Simulation summary

## NdCeN₂ [R3̄m, #166]
r²SCAN results
partial DOS of Ce 5d states at EF per eV and Ce atom: 0.16
partial DOS of Ce 4f states at EF per eV and Ce atom: 1.50
partial DOS of Nd 5d states at EF per eV and Nd atom: 0.33
partial DOS of N 2p states at EF per eV and N atom: 0.035

## C₁₄H₁₅N₃O₄S [P1̄, #2]
r²SCAN+rVV10 results
mean net atomic charge of C from Bader analysis: 0.27 e
mean net atomic charge of H from Bader analysis: 0.13 e
mean net atomic charge of O from Bader analysis: -0.85 e
mean net atomic charge of N from Bader analysis: -0.74 e
mean net atomic charge of S from Bader analysis: -0.03 e

## hexagonal close-packed elemental rhodium, pressure: 4 GPa
PBEsol+SOC results
computed energy band gap: 0.00 eV
experiment: Rh (Fm-3m) at ambient pressure: band gap = 0 eV (a metal, no gap)

## Pd₅SrSb₃ [Cmcm, #63]
r²SCAN results
mean Bader atomic volume of strontium: 21.3 Å3
mean Bader atomic volume of palladium: 19.8 Å3
mean Bader atomic volume of antimony: 23.6 Å3

## Cu₆Eu₂P₅ [I4/mmm, #139]
r²SCAN results
interband ε2 at 3 eV: 13
interband ε2 at 5 eV: 8.4

## SnSr₃Te₄ [R3̄m, #166], (0001) surface, another cut of the same face
r²SCAN results
remark: may be polar
surface energy σ: 1.18 J/m²

## ZrCa₂O₄ [Pbam, #55], calcium vacancy (V_Ca)
r²SCAN with HSE06 band edges results
remark: further charges may be stable
luminescence band width at 300 K for capture of an electron by the defect with charge -1: 0.67 eV

## MnZnSiO₄ [Cmcm, #63]
HSE results
computed smallest direct gap: 3.38 eV

## Ba2LaZrO6 [C2/m]
HSE results
atomic volume: 16.8 A^3/atom

## 2H-gallium monosulfide
vdW-DF2 results
bulk modulus K: 28 GPa
experiment: bulk modulus = 37 GPa

## In₅AgSe₈ [P4̄2m, #111], for T = 600 K
r²SCAN+rVV10 results
median vg (heat carriers, highest-κ direction): 1.0 km s⁻¹
median τ of heat-carrying phonons along the κ_max direction: 4.9 ps

## Rb2ZnBr4 [P21/c], (001) surface, ending in Br over Rb
r²SCAN+rVV10 results
outward relaxation of surface Br atoms relative to the slab center: -0.02 Å

## CdBeSSe [R3m, #160]
r²SCAN results
computed energy band gap: 1.60 eV

## AlNi₄Mn [C2/m, #12]
r²SCAN results
number of electrons in occupied 3d states per Mn atom: 5.7
occupied Mn 3d band center relative to the Fermi level: -2.82 eV
number of electrons in occupied 3d states per Ni atom: 8.9
occupied Ni 3d band center relative to the Fermi level: -1.84 eV
number of electrons in occupied 3p states per Al atom: 2.6
occupied Al 3p band center relative to the Fermi level: -4.03 eV

## I4̄2d MgSiAs₂(001) deposited on I4/mmm Ba₂SnO₄(001)
r²SCAN+rVV10 with HSE06 band edges results
valence band lineup (MgSiAs₂ measured from Ba₂SnO₄): 3.11 eV
conduction band lineup (MgSiAs₂ measured from Ba₂SnO₄): 0.44 eV

## ScBeLa₃S₇ [P6₃, #173]
r²SCAN results
convex hull distance ΔE_hull: 59 meV/atom
cohesive energy per atom: 5.55 eV atom⁻¹
ρ_calc: 4.16 g cm⁻³

## PuNa₅O₄ [C2/m, #12]
r²SCAN results
hole effective mass along [010]: 0.91 mₑ
valence-band hole effective mass at an angle of 8° to c: 1.4 mₑ
hole eff. mass (8° from bc-plane normal): 5.2 mₑ

## RbCr(C₂O₄)₂·2H₂O [C2/m, #12]
r²SCAN+U results
convex hull distance ΔE_hull: 46 meV/atom
ρ_calc: 2.37 g cm⁻³

## Al₃Ga₂Zn₂ [P1̄, #2], neutral gallium vacancy (V_Ga), 28-atom cell, μi = μi(pure element)
PET-OMat-S (machine-learned potential) results
remark: doubtful: it relaxed to a cell whose proportions differ from the given one's by over 8%
formation energy: 0.18 eV

## VCaNaO₄ [Cmcm, #63]
r²SCAN results
cv at 298 K: 0.754 J/g·K

## Pt₅S [C2/m, #12]
HSE results
density of electronic states g(E) within roughly 0.2 eV on either side of the Fermi level: 0.621 states/eV per atom

## Hf₂Ca₃O₇ [Cmcm, #63], gap: G0W0
G₀W₀@r²SCAN results
computed smallest direct gap from G₀W₀, neglecting the electron–hole interaction: 6.24 eV

## Ru₅PdTa₂Si₄ [I4/mmm, #139]
HISS results
remark: doubtful
ΔH_mix relative to TaRu₃Si₂ (P4/mmm) and TaPd₃Si₂ (P4/mmm): -3.421 meV/atom

## Sn₂RbBrCl₄ [I4/mcm, #140], Sn-119 Mossbauer data
r²SCAN+rVV10 results
Sn IS vs. CaSnO₃ or SnO₂: 3.91 mm/s
tin quadrupole splitting Δ: -1.22 mm/s
zz component of the Sn electric-field-gradient tensor in its principal axis system: 12.9 ×10²¹ V/m²
η of the EFG at Sn: 0.95